First-principles data

Crystal	Symmetry	System	Functional	Remark	Surface energy [J/m²]
neptunium nickel germanide NpNi₂Ge₂	I4/mmm	(100) surface plane, 4.0 Å film	DFT (r2SCAN)	not the ground state; doubtful: it includes the strain energy of another functional's geometry	1.34
Sr4Sb2Te	I-42d	(211) surface	r2SCAN+rVV10	perhaps lowered by a distortion	0.73
molybdenum manganese boride Mo₃Mn₃B₄	Amm2	(102) surface plane	DFT (r2SCAN)	-	3.06
CoPdNi₅ intermetallic	R3m	(112̄0) surface plane, 6.3 Å film	DFT (PBEsol)	-	2.39
tetragonal InTe	I4/mcm	(101) surface plane, outermost layer Te, subsurface 2 In	r2SCAN+rVV10	-	0.50
Y3Au2Zn3	Cmcm	(110) surface, 8.1 Å film	r2SCAN+SOC	doubtful: it includes the strain energy of another functional's geometry	1.36
scandium nickel germanide ScNiGe	Pnma	(201) surface plane, no spin	DFT (r2SCAN)	-	1.65
titanium iridium germanide TiIrGe	Pnma	(010) surface plane, 7.9 Å film	DFT (r2SCAN)	-	1.96
La5NiBi2	Pnma	(101) surface	DFT (r2SCAN)	-	0.77
Ba2OsH6	Fm-3m	(111) surface, 9.2 Å film	hybrid DFT (HSE06)	-	0.40
NaBa3Ru2O9	P63/mmc	(10-11) surface	DFT (r2SCAN)	-	0.79
vanadium iron silicide V₂Fe₃Si	P6₃/mmc	(101̄0) surface plane, 12.0 Å film	DFT (r2SCAN)	doubtful	2.60
strontium titanium oxide SrTiO₃	P4mm	(110) surface plane, outermost layer half a layer of O, subsurface SrTiO	DFT (r2SCAN)	-	1.23
Pt₄GaSn intermetallic	P4/mmm	(101) surface plane, 6.8 Å film	DFT (r2SCAN)	-	1.00
Rh₃CuZn₂ intermetallic	Cmmm	(010) surface plane, 6.3 Å film	hybrid DFT (HSE06)	doubtful: it includes the strain energy of another functional's geometry	1.72
Hg2PoSe	P2/m	(101) surface	r2SCAN+rVV10	-	0.26
Na4GaAl2Ge3O12Br	Cc	(11-1) surface	DFT (r2SCAN)	-	1.14
Ni₇Al₃ intermetallic	C2/m	(010) surface plane, 7.3 Å film	r2SCAN+rVV10	-	2.68
La5Ge3	P63/mcm	(10-11) surface, ending in La over Ge	DFT (r2SCAN)	-	0.89
La5Ir4Sn10	P4/mbm	(100) surface, ending in half a plane of LaSn2 over Ir, Sn, La, Sn, Sn, La, Sn, Ir, Ir, Sn, La, Sn, Sn, La, Sn, Ir, LaSn2 and Ir	DFT (r2SCAN)	-	1.13
zirconium niobium indium carbide ZrNb₃In₂C₂	P3m1	(101̄1) surface plane	DFT (r2SCAN)	-	1.93
scandium silicide Sc₅Si₃	P6₃/mcm	(101̄0) surface plane	r2SCAN+rVV10	-	1.80
Sr2CuGa	R3m	(11-20) surface, 8.7 Å film	hybrid DFT (HSE06)	doubtful: it includes the strain energy of another functional's geometry	0.62
silver aluminum sulfide AgAlS₂	P3m1	(101̄1) surface plane	r2SCAN+rVV10	may be polar	0.65
sodium lithium niobium selenide NaLiNb₂Se₄	P3̄m1	(101̄0) surface plane, 9.1 Å film	SOGGA	doubtful: it includes the strain energy of another functional's geometry	1.24
Y₂Mn₂Co₁₅ intermetallic	R3̄m	(101̄1) surface plane	DFT (r2SCAN)	-	2.05
ScNiAl₂ intermetallic	Cmcm	(001) surface plane, 16.6 Å film	DFT (r2SCAN)	-	2.08
cesium sodium fluoride CsNa₂F₃	Immm	(010) surface plane, 9.1 Å film	DFT (LDA)	doubtful: it includes the strain energy of another functional's geometry	0.45
ZnNa₂GeO₄	Pc	(010) surface plane	DFT (r2SCAN)	-	0.64
gold chromium telluride AuCrTe₄	P2/m	(001) surface plane, outermost layer half a layer of Te, subsurface half a layer of Au, half a layer of Te and Te	r2SCAN+rVV10	-	0.68
InSn3Sb	C2/m	(60-1) surface	r2SCAN+rVV10	-	0.69
nickel manganese oxide NiMn₂O₆	P3̄1m	(101̄0) surface plane, outermost layer MnO₂, subsurface NiO₂	DFT (r2SCAN)	-	0.74